Formula; Space group; Case; Theory; Remark; Result
B_Ge or B_Si at the Si0.5Ge0.5/Ge(001) heterointerface; -; 1.55×10¹⁴ per cm²; r²SCAN; the alloy is an ordered stand-in; "energy with respect to the main interfacial site when replacing Ge in the germanium interior -0.02 eV; substitutional dopant energy in the sixth germanium atomic layer from the interface, referenced to the primary interface site -0.01 eV; energy for Ge-site substitution in the third atomic layer of Ge with respect to the main interfacial site 0.00 eV; substitutional impurity energy in the second atomic plane of germanium, referenced to the principal interface site 0.02 eV; energy change on moving the impurity from the main interface site to a substitutional site in the first germanium atomic layer 0.00 eV; energy at the Si site in the second atomic layer of Si0.5Ge0.5 relative to the main interface site 0.03 eV"
P-3m1 Co2AlSi2(11-20) on Fm-3m MgO(100), fit 2; -; -; r²SCAN+rVV10; -; "closest atomic contact across the interface 1.84 Å; dipole-induced potential shift at the interface 1.49 eV"
monoclinic Fe3CoNi2; C2/m, #12; -; PBEsol; -; E_f -0.01 eV atom⁻¹
cubic InIr4Se8; F-43m, #216; -; r²SCAN; -; "shear modulus μ 22.2 GPa; modulus of elasticity in tension 60.5 GPa; negative ratio of transverse to axial strain 0.36; ρ_calc 8.38 g cm⁻³; modulus of hydrostatic compression 72.9 GPa; universal anisotropy factor AU 0.44"
trigonal NaAgCu2Se2; P-3m1, #164; -; HSE06; -; "theoretical Eg^dir 0.60 eV; theoretical fundamental gap including spin–orbit effects 0.46 eV; theoretical spin-orbit-corrected direct band-gap energy 0.57 eV"
orthorhombic NaCu5O2(SeO3)2Cl3; Pnma, #62; -; r²SCAN+U; -; "formation energy relative to the convex hull 10 meV atom⁻¹; ρ_calc 4.05 g cm⁻³"
hexagonal La(OH)3; P6_3/m, #176; n-type carriers; r²SCAN with spin–orbit coupling; -; "thermopower at 900 K for a doping level of 1e+18 cm⁻³ -580 uV/K; thermopower at 900 K for a doping level of 1e+19 cm⁻³ -382 uV/K; thermopower at 900 K for a doping level of 1e+20 cm⁻³ -194 uV/K; thermopower at 900 K for a doping level of 1e+21 cm⁻³ -57 uV/K"
tetragonal CuScOSe; P4/nmm, #129; holes; HSE06 with spin–orbit coupling; -; "thermopower at 600 K for a doping level of 1e+18 cm⁻³ 705 uV/K; thermopower at 600 K for a doping level of 1e+19 cm⁻³ 507 uV/K; thermopower at 600 K for a doping level of 1e+20 cm⁻³ 312 uV/K; thermopower at 600 K for a doping level of 1e+21 cm⁻³ 134 uV/K"